The (211) surface of Th2Ga (I4/mcm) (ending in Ga over Th) was studied in r2SCAN, where its surface energy equals 1.22 J/m2.

Fe(i) diffusion in ordered ferroelectric HZO (3+ charge state, unpaired electrons: 1) was studied in RPA+ on HSE06's orbitals (remark: If the spin changes on the way, to 3 unpaired electrons, the barrier in r2SCAN in the smaller cell could be as low as 2.37 eV; If the spin changes on the way, to 5 unpaired electrons, the barrier in r2SCAN could be as low as 2.23 eV; If the spin changes on the way, to 5 unpaired electrons, the barrier in HSE06 could be as low as 2.06 eV; In earlier runs, with structures that HSE06 relaxed itself, its barrier was 3.26 eV, so r2SCAN's may not suit this or the later methods; this method missed its lab check), where its migration barrier (along [1 0 0]) equals 3.41 eV.